Calculated properties

HSE06 + spin-orbit coupling predicts that Cu$_{3}$TlSe$_{2}$ (C2/m) has an electrical conductivity per relaxation time σ/τ of the undoped material at 300 K of 1.6e-05 ×10¹⁸ per Ω m s, an electrical conductivity per relaxation time σ/τ of the undoped material at 600 K of 0.020 ×10¹⁸ per Ω m s and an electrical conductivity per relaxation time σ/τ of the undoped material at 900 K of 0.28 ×10¹⁸ per Ω m s. PBEsol predicts that the neutral $\mathrm{V_{P}}$ defect in SnBePAs (Cc) (32-atom cell, from the pure elements) has a formation energy of 2.04 eV. r2SCAN+rVV10 gives AlBa$_{2}$SbSe$_{5}$ (Cmc2$_{1}$) a hole effective mass along the a axis of 0.50 m0, a hole effective mass along the c axis of 0.88 m0 and a hole mass along the b-axis of 2.8 m0. r2SCAN predicts that CNAS (NbAl$_{3}$Ca$_{3}$Si$_{2}$O$_{14}$) has a Frohlich constant for electrons of 9.20 and a mean longitudinal optical phonon energy of 60 meV. r2SCAN+U shifted to the HSE06 gap predicts that UTl$_{2}$KBr$_{6}$ (R3) has a refractive index for 589 nm light polarised normal to the c axis of 1.92 and a RI at 589 nm (along c) of 1.89. r2SCAN+rVV10 predicts that the cubic Li (110)/hexagonal Pd$_{2}$Si (10$\bar{1}$0) interface has an interface separation energy of 2.29 J/m^2, a shortest interatomic distance across the interface of 2.55 angstrom and a contact potential difference of -1.46 eV. r2SCAN predicts that Rh$_{2}$LaP (Cmcm) has an average Bader volume of La of 20.0 Å^3, an average Bader volume of Rh of 19.0 Å^3 and an average Bader volume of P of 15.2 Å^3. r2SCAN predicts that NbTi$_{2}$ (P2$_{1}$/m) has a number of 3d electrons per titanium atom in filled states of 2.9, a Ti 3d-band center vs. E$_{F}$ (occupied states) of -1.26 eV, a number of 4d electrons per niobium atom in filled states of 4.5 and a Nb 4d-band center vs. E$_{F}$ (occupied states) of -1.65 eV. r2SCAN shifted to the HSE06 gap gives PaGaHgO$_{5}$ (C2/c) a direct absorption onset at α = 1 μm⁻¹ of 4.12 eV, a calculated absorption threshold measured from the band-gap energy of 0.39 eV, a direct absorption onset at α = 10 μm⁻¹ of 4.60 eV, an absorption coefficient at 589 nm from direct transitions of 0.00 per μm and a maximum theoretical PV efficiency for a 0.5-micrometer-thick absorber (direct absorption only) of 0.0 %. PBEsol gives Co$_{4}$HfSc$_{3}$ (Pmmm) (-0.75% biaxial strain in the (001) plane) an electronic DOS in a window of about ±0.2 eV centered on the Fermi energy of 0.535 states/eV per atom, a spin polarisation near the Fermi level of 30.06 %, a maximum local spin moment of 0.469 μ_B, an E(ε) − E(0) of 1.452 meV per atom and an average in-plane normal stress (+ tensile, − compressive) of -1.780 GPa. HSE06 + spin-orbit coupling predicts that negative charge carriers (e⁻) in AlInMgS$_{4}$ (I$\bar{4}$) has a Seebeck coefficient α for a doping density of 1e+18/cm³ at 600 K of -432 μV K⁻¹, a Seebeck coefficient α for a doping density of 1e+19/cm³ at 600 K of -240 μV K⁻¹ and a Seebeck coefficient α for a doping density of 1e+20/cm³ at 600 K of -86 μV K⁻¹. HSEsol predicts that Mg2FeH6 (Fm-3m) has a calculated band-gap energy of 4.14 eV.